CsTiO6Br (P312), using the CsTiO6I cell parameters / HSE06 hybrid DFT / calculated band gap: 2.49 eV
K2TeO2F4 (I4/m), using the Rb2TeO2F4 cell parameters / HSE06 hybrid DFT / calculated band gap: 5.33 eV